DFT results

Cs4OBrI (I4mm) by HSE => density 3.861 g/cm³, mean distance to the nearest neighbour 3.144 Å, lattice constant a 5.889 Å, lattice constant c 18.71 Å, mean distance from the Cs site to its first shell of neighbours 2.891 Å